DFT results

Q: What does RPBE give for GaScAl2O6 (I-42m, tetragonal)?
A: The unit cell volume is 197.7 Å³, the number of formula units Z is 2 and the volume per atom is 9.883 Å³.

Task: estimate the r²SCAN result for Y4SiGeSe2 (Cmmm).
Answer: unit cell volume (16 atoms) 393.5 Å³

Q: What does r²SCAN give for Cu3InTe4 (I-42m, tetragonal)?
A: The unit cell volume is 439.0 Å³ and the number of atoms in the cell is 16.

Task: estimate the r2SCAN+U result for Na3FeO3 (P2_1/c, monoclinic).
Answer: unit cell volume 378.0 Å³ and number of formula units Z 4

Q: What does r²SCAN give for Pt7InSi2 (I4/mmm, tetragonal)?
A: The unit cell volume (Z = 2) is 315.0 Å³.

Q: What does r²SCAN give for NiPtSi2 (P21/m)?
A: The unit cell volume is 108.2 Å³, the number of atoms in the cell is 8 and the volume per atom is 13.53 Å³.

Task: estimate the r²SCAN result for Eu2PtN2 (I4/mmm, tetragonal).
Answer: unit cell volume (Z = 2) 163.8 Å³ and volume per atom 16.38 Å³

Task: estimate the r²SCAN result for Li6Ca2MgO6 (R-3, rhombohedral).
Answer: unit cell volume (hexagonal axes) 441.0 Å³ and number of atoms in the cell 45